Simulation summary

| compound | symmetry | theory | result |
|---|---|---|---|
| cubic Al$_3$Cu$_2$Ni$_2$Si | Pn$\bar{3}$m, #224 | DFT (r2SCAN) | unit cell volume (Z = 2) 191.7 Å³ |
| InSe2 | P1 | DFT (r2SCAN) | unit cell volume 175.9 Å³; number of formula units Z 2 |
| LaPS4 | I41/acd | r2SCAN+rVV10 | unit cell volume (Z = 16) 2363 Å³ |
| KNaCl2 | I41/amd | r2SCAN+rVV10 | unit cell volume 419.8 Å³; number of atoms in the cell 16; volume per atom 26.24 Å³ |